DFT results

Q: What does WC give for Cu2GaAlS4 (space group Ama2) (remark: doubtful: it includes the strain energy of another functional's geometry)?
A: The ΔE relative to the I$\bar{4}$2m configuration is 42.46 meV per atom.